When GeGa4STe6 (#164) is calculated with r2SCAN+rVV10, the atomic volume is 26.1 Å³/atom.
When LiNi4Ge2 (P42/mnm) is calculated with r²SCAN, the atomic volume is 12.9 Å³/atom.
When Ca2Ag4In5 (#71) is calculated with r²SCAN, the atomic volume is 23.1 Å³/atom.
When MnOAt2 (#12) is calculated with r2SCAN+U+rVV10, the atomic volume is 29.9 Å³/atom.